First-principles data

| Crystal | Method | Remark | Electronic dielectric constant | Zero-frequency dielectric constant |
|---|---|---|---|---|
| amorphous hafnium magnesium lanthanum oxide (Mg/(Hf+Mg+La) = 0.16, La/(Hf+Mg+La) = 0.05) | r²SCAN+rVV10 | a learned potential made the glass | 4.14 | 20.8 |
| a-HfZrLaNbO$_{x}$ (Hf:Zr:La:Nb = 31:29:21:19) | r²SCAN+rVV10 | a learned potential made the glass | 4.47 | 23.5 |
| amorphous Si61La39 oxynitride with 20% N | r²SCAN+rVV10 | a learned potential made the glass | 3.44 | 15.1 |
| a-Ga–Ge–Te–Se (30 at.% Ga, 25 at.% Ge, 12 at.% Te and 33 at.% Se) | r²SCAN+rVV10 | a learned potential made the glass | 11.9 | 19.3 |
| a-LaYBaO$_{x}$ (La:Y:Ba = 73:18:9) | r²SCAN+rVV10 | a learned potential made the glass | 4.15 | 26.1 |
| a-TiLaHfO$_{x}$ (Ti:La:Hf = 37:36:27) | r²SCAN+rVV10 | a learned potential made the glass | 4.50 | 24.2 |
| amorphous zirconium yttrium oxide (Y/(Zr+Y) = 0.12) | r²SCAN+rVV10 | a learned potential made the glass | 4.75 | 25.3 |
| a-TiBiO$_{x}$ (Ti:Bi = 54:46) | r²SCAN+rVV10 | a learned potential made the glass | 5.50 | 32.3 |
| a-AlHfLaO$_{x}$ (Al:Hf:La = 54:25:21) | r²SCAN+rVV10 | a learned potential made the glass | 3.54 | 15.1 |
| a-Si-La-O-N (cation ratio Si:La = 76:24, N/(N+O) = 0.18) | r²SCAN+rVV10 | a learned potential made the glass | 2.97 | 9.19 |
| a-TaTiLaO$_{x}$ (Ta:Ti:La = 48:27:25) | r²SCAN+rVV10 | a learned potential made the glass | 4.48 | 24.1 |
| amorphous Zr28Hf27La23Ti22 oxide | r²SCAN+rVV10 | a learned potential made the glass | 4.58 | 23.4 |
| a-Ge–Si–Te (20 at.% Ge, 31 at.% Si and 49 at.% Te) | r²SCAN+rVV10 | a learned potential made the glass | 12.2 | 18.9 |
| amorphous hafnium silicon oxide (Hf$_{0.82}$Si$_{0.18}$O$_{2}$) | r²SCAN+rVV10 | a learned potential made the glass | 3.95 | 15.5 |
| a-Si-O-N (N/(N+O) = 0.23) | r²SCAN+rVV10 | a learned potential made the glass; the cells have voids | 2.55 | 4.84 |
| a-B–C–N (43 at.% B, 28 at.% C and 29 at.% N, 3.231 g/cc) | r²SCAN+rVV10 | a learned potential made the glass; the glass is under strong stress | 7.22 | 11.3 |
| a-BSiO$_{x}$ (B:Si = 50:50) | r²SCAN+rVV10 | a learned potential made the glass; the cells have voids | 2.11 | 3.53 |
| amorphous Sn78Ge22 oxide | r²SCAN+rVV10 | a learned potential made the glass | 4.15 | 15.4 |
| a-Si–As–Se–S (11 at.% Si, 31 at.% As, 31 at.% Se and 27 at.% S) | r²SCAN+rVV10 | a learned potential made the glass | 6.22 | 8.47 |
| amorphous Sb52Se21Te14S13 | r²SCAN+rVV10 | a learned potential made the glass | 15.0 | 32.4 |
| a-SiAlBO$_{x}$ (Si:Al:B = 68:21:11) | r²SCAN+rVV10 | a learned potential made the glass | 2.21 | 4.23 |
| a-Hf-Y-Si-O-N (cation ratio Hf:Y:Si = 58:33:9, N/(N+O) = 0.22) | r²SCAN+rVV10 | a learned potential made the glass | 4.64 | 21.0 |
| a-Hf-La-O-N (cation ratio Hf:La = 78:22, N/(N+O) = 0.44) | r²SCAN+rVV10 | a learned potential made the glass | 5.61 | 25.9 |
| a-SiB$_{2}$N$_{3}$H$_{4}$ (1.727 g/cc) | r²SCAN+rVV10 | a learned potential made the glass | 3.16 | 4.88 |
| amorphous Ti92Nb8 oxide | r²SCAN+rVV10 | a learned potential made the glass | 5.63 | 34.3 |
| amorphous indium hafnium oxide (Hf/(In+Hf) = 0.11) | r²SCAN+rVV10 | a learned potential made the glass | 4.41 | 16.6 |
| amorphous Al78La12Sr10 oxide | r²SCAN+rVV10 | a learned potential made the glass | 2.98 | 11.5 |
| amorphous tin aluminum indium zinc oxide (Al/(Sn+Al+In+Zn) = 0.07, In/(Sn+Al+In+Zn) = 0.07, Zn/(Sn+Al+In+Zn) = 0.07) | r²SCAN+rVV10 | a learned potential made the glass | 4.22 | 15.1 |
| a-Na$_{2}$O-SiO$_{2}$ (25 mol% Na$_{2}$O, balance SiO$_{2}$) | r²SCAN+rVV10 | a learned potential made the glass | 2.25 | 5.84 |
| amorphous As31Ge25Se44 | r²SCAN+rVV10 | a learned potential made the glass | 9.42 | 13.8 |
| a-Zn-In-O (cation ratio Zn:In = 65:35) | r²SCAN+rVV10 | a learned potential made the glass | 4.50 | 14.8 |